Calculated properties

Compound & Space group & Method & Remark & Result \\
\hline
Ga$_{2}$AsN & P-4m2, #115 & PBEsol & without LO-TO splitting & highest-frequency Γ mode without LO–TO splitting 455 cm-1 \\
HgMnCrF$_{6}$ & P4$_{2}$/mmc, #131 & PBE & - & volumetric mass density 5.21 g/cm³; energy relative to the most stable decomposition products 149 meV per atom; energy of cohesion 3.80 eV atom⁻¹; Fermi-level density of states 0.32 per eV per atom \\